We ran DFT-HSE06 on URu2Si2 (I4/mmm) and found that its spin moment of U is 2.35 μB. Experiment gives URu2Si2 (I4/mmm) an ordered moment of 0.03 μB (for U, approximate saturation moment).